r2SCAN+rVV10 with HSE06 band edges predicts that cadmium on the zinc site in rhombohedral ordered Cd<sub>0.5</sub>Zn<sub>0.5</sub>Te [R3m] (under the most favorable growth conditions for the defect) has an energy of formation for net charge 0 with the electron chemical potential at the VBM of -0.09 eV.
r2SCAN with HSE06 band edges predicts that boron at a substitutional site in hexagonal diamond Si [P6<sub>3</sub>/mmc] (under the most favorable growth conditions for the defect) has an energy of formation for net charge 0 with the electron chemical potential at the VBM of 1.08 eV and an energy of formation for net charge -1 with the electron chemical potential at the VBM of 1.12 eV.